DFT results

Task: estimate the derived from the RPA on the volume (on r2SCAN's orbitals) result for tetragonal Ni2 Pd1 Th2 in P4/mbm, no. 127.
Answer: RPA-calculated Th mass loading per unit volume 7.71 g cm⁻³